Simulation summary

formula  space group  system  functional  remark  result
Al-Zr-Ti compound AlZr3Ti2  P4/mmm  -  LDA  -  density of states within about 0.2 eV of the Fermi level 1.270 states/eV per atom
Sn2Pb3Si3 (tin lead silicide)  Cmm2  biaxially strained by +1% in the (001) plane  HSE06  -  density of states within about 0.2 eV of the Fermi level 0.085 states/eV per atom; energy relative to the unstrained cell 1.571 meV/atom; mean in-plane stress, positive in tension 0.759 GPa
eta-AuSn4  Ccce  +3% [010] uniaxial strain  PBEsol+D3(BJ)  -  density of states within about 0.2 eV of the Fermi level 0.458 states/eV per atom
Hf-Nb-Mo compound HfNb2Mo3  Cmmm  keeping the TaNb2Mo3 lattice  HSEsol  -  density of states within about 0.2 eV of the Fermi level 0.679 states/eV per atom
InCrO2 (indium chromium oxide)  R-3m  -  MVS  doubtful  density of states within about 0.2 eV of the Fermi level 0.002 states/eV per atom
Cr-Ir compound CrIr2  Cmcm  (001) surface, film thickness 10.6 Å  r2SCAN+rVV10  -  density of states within about 0.2 eV of the Fermi level 1.012 states/eV per atom
TaW5Rh2  P-4m2  -  r2SCAN+SOC  -  density of states within about 0.2 eV of the Fermi level 0.987 states/eV per atom
Sc4InBiN2  P-6m2  (11-20) surface, 4.9 Å film  PBEsol  -  density of states within about 0.2 eV of the Fermi level 0.914 states/eV per atom
C40 tantalum disilicide  P6_422  biaxially strained by -1.5% in the (0001) plane  PBEsol  -  density of states within about 0.2 eV of the Fermi level 0.392 states/eV per atom; energy relative to the unstrained cell 9.551 meV/atom; mean in-plane stress, positive in tension -7.109 GPa
CaZnSi (calcium zinc silicide)  P6_3/mmc  biaxially strained by -0.75% in the (0001) plane  optPBE-vdW  -  density of states within about 0.2 eV of the Fermi level 0.248 states/eV per atom; energy relative to the unstrained cell 1.363 meV/atom; mean in-plane stress, positive in tension -1.146 GPa
Ag-Cu-Pt compound Ag2Cu4Pt  Imm2  -  LDA  -  density of states within about 0.2 eV of the Fermi level 0.326 states/eV per atom
Co-Cu-Sn compound CoCu5Sn6  R-3  (11-20) surface, film thickness 7.0 Å  BEEF-vdW  -  density of states within about 0.2 eV of the Fermi level 0.609 states/eV per atom
Pd-In compound PdIn5  P4/mmm  +1.5% [110] uniaxial strain  WC  -  density of states within about 0.2 eV of the Fermi level 0.380 states/eV per atom
SnGe2Pb2  Cm  -  r²SCAN  -  density of states within about 0.2 eV of the Fermi level 0.129 states/eV per atom
Hf-Au-Cu compound HfAu2Cu  P4/mmm  keeping the TaAu2Cu lattice  r2SCAN+SOC  -  density of states within about 0.2 eV of the Fermi level 0.503 states/eV per atom
Zr3TiAs4  P3m1  -  HSE12  -  density of states within about 0.2 eV of the Fermi level 0.254 states/eV per atom
In2AlNAs2  P-3m1  -  HSE12  -  density of states within about 0.2 eV of the Fermi level 0.230 states/eV per atom
TaRu  P4/nmm  on the lattice of VRu  SOGGA11  -  density of states within about 0.2 eV of the Fermi level 0.662 states/eV per atom; mean Fermi velocity 4.314 10⁵ m/s
Au-Rh compound Au3Rh  Pm-3m  -  HSE06  doubtful  density of states within about 0.2 eV of the Fermi level 0.660 states/eV per atom
Au-Ga-Sn compound Au2GaSn2  Cmc2_1  (010) surface, film thickness 6.5 Å  MGGAC  -  density of states within about 0.2 eV of the Fermi level 0.219 states/eV per atom
Al4AsS3  I4/mmm  -  r2SCAN+rVV10  -  density of states within about 0.2 eV of the Fermi level 0.316 states/eV per atom
ZnGeP2  R3m  -  M11-L  -  density of states within about 0.2 eV of the Fermi level 0.084 states/eV per atom
Mg5NiZn4  P4/mmm  (110) surface, 9.0 Å film  WC  -  density of states within about 0.2 eV of the Fermi level 0.381 states/eV per atom
WHfS4  Cmm2  -  rSCAN  -  density of states within about 0.2 eV of the Fermi level 0.531 states/eV per atom